[r2SCAN] Cu14Sc14O37 in P1: volume of the conventional unit cell = 1495 Å³, number of formula units Z = 2
[r2SCAN] CeFeSiN in P4/nmm: volume of the conventional unit cell (8 atoms) = 119.0 Å³
[PET-OMat-S (machine-learned potential)] LiBaBi in P63/mmc: volume of the conventional unit cell = 204.7 Å³, number of formula units Z = 2
[BEEF-vdW] Ag4NiZn3 in P4/mmm: volume of the conventional unit cell (8 atoms) = 129.4 Å³
[r2SCAN] Ni5Pt2Zn2 in P-1: volume of the conventional unit cell = 110.2 Å³, number of atoms in the cell = 9
[AM05] Ga6N2As3Sb in Pmm2: volume of the conventional unit cell (Z = 1) = 232.6 Å³
[LDA] SnCd2Zn2Te5 in R3m: volume of the conventional unit cell (hexagonal axes, Z = 3) = 977.0 Å³
[r2SCAN] MnFe6Al3 in P21/m: volume of the conventional unit cell = 250.6 Å³, number of atoms in the cell = 20, volume per atom = 12.53 Å³
[PET-MAD-S 1.6 (machine-learned potential)] Ru3GeSi2 in P4/mmm: volume of the conventional unit cell (6 atoms) = 76.83 Å³, volume per atom = 12.80 Å³
[revPBE+D3] CuFeS2 (copper iron sulfide) in I-42d (remark: D3 may have made this false): volume of the conventional unit cell = 269.3 Å³, number of formula units Z = 4, volume per atom = 16.83 Å³
[r2SCAN+rVV10] CsPr2Ag3Te5 in Cmcm: volume of the conventional unit cell = 1417 Å³, number of formula units Z = 4
[r2SCAN] L10 PdZn in P4/mmm: volume of the conventional unit cell (Z = 1) = 27.84 Å³
[r2SCAN+rVV10] NaSn2Te3 in C2/m: volume of the conventional unit cell (Z = 4) = 731.3 Å³
[r2SCAN+rVV10] KMo2N2F5 in I4/mmm: volume of the conventional unit cell (20 atoms) = 268.2 Å³, volume per atom = 13.41 Å³
[rigid-ion Morse (force field)] 2H-AlCuO2 in P63/mmc: volume of the conventional unit cell = 78.72 Å³, number of formula units Z = 2
[PBEsol] ZrSi2O6 in C222: volume of the conventional unit cell (18 atoms) = 309.3 Å³
[PBE] Ca5Si3 in I4/mcm: volume of the conventional unit cell = 863.2 Å³, number of formula units Z = 4
[r2SCAN+rVV10] LaBiNi2O6 in C2/m: volume of the conventional unit cell (Z = 2) = 278.2 Å³
[r2SCAN-L] Cu3BiTe4 in P-43m: volume of the conventional unit cell (Z = 1) = 232.5 Å³, volume per atom = 29.06 Å³
[HSE06] FrScO2 in I-42d: volume of the conventional unit cell (16 atoms) = 344.6 Å³
[r2SCAN] ScMn4Ge6 in I-42m: volume of the conventional unit cell (Z = 2) = 355.3 Å³
[PBEsol] KSrHgP in F-43m: volume of the conventional unit cell (Z = 4) = 437.7 Å³
[r2SCAN] Rb2LiAsO4 in Cmc21: volume of the conventional unit cell (32 atoms) = 535.4 Å³, volume per atom = 16.73 Å³
[PET-OMAD-S (machine-learned potential)] WMoN2 in P-3m1: volume of the conventional unit cell = 39.54 Å³, number of atoms in the cell = 4